DFT results

Task: estimate the r2SCAN meta-GGA result for tetragonal Rh$_2$Pd$_2$HgGa$_3$ (P4/mmm).
Answer: unit cell volume 118.2 Å³ and number of atoms in the cell 8

Q: What does HSE06 hybrid DFT give for monoclinic Y$_{12}$AuNb$_3$O$_{28}$ (P2)?
A: The unit cell volume is 579.5 Å³ and the number of atoms in the cell is 44.

Task: estimate the HSE06 hybrid DFT result for tetragonal TiAuSi$_2$ (P4/mmm).
Answer: unit cell volume (Z = 1) 59.62 Å³

Q: What does GFN1-xTB (tight binding) give for In4AlP4Sb (Imm2)?
A: The unit cell volume (20 atoms) is 528.8 Å³ and the volume per atom is 26.44 Å³.

Q: What does r²SCAN+rVV10 give for trigonal Cs$_2$PdCl$_6$ (P-3m1)?
A: The unit cell volume (Z = 1) is 255.7 Å³.

Task: estimate the DFT (PBE) result for CoNiSi4 (P4/mmm).
Answer: unit cell volume (6 atoms) 78.45 Å³

Task: estimate the PET-OMAD-S (machine-learned potential) result for tetragonal Sn$_3$CGe$_2$ (P-4m2).
Answer: unit cell volume (Z = 2) 284.9 Å³

Q: What does vdW-DF-cx give for zinc-blende CuBr?
A: The unit cell volume (8 atoms) is 182.0 Å³.